## GaZnAgS₃ (Cm)
DFT (r2SCAN) results
formation energy: -0.73 eV atom⁻¹

## Al₅In₂As₄P₃ (R3m)
DFT (PBEsol) results
formation energy: -0.38 eV atom⁻¹

## Ba2PdPoO6 (Fm-3m)
DFT (r2SCAN) results
formation energy: -1.81 eV atom⁻¹

## PdCs₂H₄ (P4₂/mnm)
MACE-MPA-0 (machine-learned potential) results
formation energy: -0.35 eV atom⁻¹

## CrBiGeO₅ (C2/c)
r²SCAN+U+rVV10 results
formation energy: -1.89 eV atom⁻¹

## NiCo₅ (P4/mmm)
DFT (PBEsol) results
formation energy: 0.01 eV atom⁻¹

## V₃Nb₂Ge (R3̄m)
DFT (r2SCAN) results
formation energy: -0.27 eV atom⁻¹

## Hg₅ThRa₄ (P4/mmm)
DFT (r2SCAN) results
formation energy: -0.42 eV atom⁻¹